Computed values

Task: estimate the r²SCAN result for monoclinic SrCa3Au (P21/m).
Answer: partial DOS of Sr 4d states at EF per eV and Sr atom 0.84, partial DOS of Ca 3d states at EF per eV and Ca atom 0.54 and partial DOS of Au 5d states at EF per eV and Au atom 0.029

Q: What does r²SCAN give for tetragonal EuMg2Si2 (I4/mmm)?
A: The partial DOS of Eu 5d states at EF per eV and Eu atom is 0.50, the partial DOS of Eu 4f states at EF per eV and Eu atom is 0.53 and the partial DOS of Si 3p states at EF per eV and Si atom is 0.31.

Q: What does r²SCAN give for V2AuAl (I4/mmm)?
A: The partial DOS of V 3d states at EF per eV and V atom is 0.75, the partial DOS of Au 5d states at EF per eV and Au atom is 0.11 and the partial DOS of Al 3p states at EF per eV and Al atom is 0.20.

Q: What does r2SCAN+rVV10 give for ZrSe5 (Cmcm)?
A: The partial DOS of Zr 4d states at EF per eV and Zr atom is 0.003 and the partial DOS of Se 4p states at EF per eV and Se atom is 0.009.

Task: estimate the r²SCAN result for tetragonal Y2ScGe2 (P4/mbm).
Answer: partial DOS of Y 4d states at EF per eV and Y atom 0.64, partial DOS of Sc 3d states at EF per eV and Sc atom 1.07, partial DOS of Ge 4s states at EF per eV and Ge atom 0.016 and partial DOS of Ge 4p states at EF per eV and Ge atom 0.22

Task: estimate the r²SCAN result for NbV5Fe6 (Cmmm).
Answer: partial DOS of Nb 4d states at EF per eV and Nb atom 1.06, partial DOS of V 3d states at EF per eV and V atom 0.88 and partial DOS of Fe 3d states at EF per eV and Fe atom 0.49

Q: What does r2SCAN+rVV10 give for K3Pb2CeSe6 (C2/m)?
A: The partial DOS of Pb 6s states at EF per eV and Pb atom is 0.56, the partial DOS of Pb 6p states at EF per eV and Pb atom is 0.021, the partial DOS of Ce 5d states at EF per eV and Ce atom is 0.19, the partial DOS of Ce 4f states at EF per eV and Ce atom is 0.89 and the partial DOS of Se 4p states at EF per eV and Se atom is 0.73.

Q: What does r²SCAN give for hexagonal Fe3SnGe2 (P6/mmm)?
A: The partial DOS of Fe 3d states at EF per eV and Fe atom is 0.48, the partial DOS of Sn 5s states at EF per eV and Sn atom is 0.018, the partial DOS of Sn 5p states at EF per eV and Sn atom is 0.38, the partial DOS of Ge 4s states at EF per eV and Ge atom is 0.042 and the partial DOS of Ge 4p states at EF per eV and Ge atom is 0.093.

Q: What does r²SCAN give for Sc3Mg (Immm)?
A: The partial DOS of Sc 3d states at EF per eV and Sc atom is 1.00.

Task: estimate the r²SCAN result for NbNiRhIn (F-43m).
Answer: partial DOS of Nb 4d states at EF per eV and Nb atom 0.77, partial DOS of Ni 3d states at EF per eV and Ni atom 1.27, partial DOS of Rh 4d states at EF per eV and Rh atom 0.66, partial DOS of In 5s states at EF per eV and In atom 0.017 and partial DOS of In 5p states at EF per eV and In atom 0.23

Q: What does r²SCAN give for La-123 (Ba2LaCu3O7)?
A: The partial DOS of Ba 5d states at EF per eV and Ba atom is 0.016, the partial DOS of La 5d states at EF per eV and La atom is 0.010, the partial DOS of La 4f states at EF per eV and La atom is 0.011, the partial DOS of Cu 3d states at EF per eV and Cu atom is 0.33 and the partial DOS of O 2p states at EF per eV and O atom is 0.25.

Task: estimate the r²SCAN result for tetragonal La3MgPd12 (P4/mmm).
Answer: partial DOS of La 5d states at EF per eV and La atom 0.38, partial DOS of La 4f states at EF per eV and La atom 0.027 and partial DOS of Pd 4d states at EF per eV and Pd atom 0.35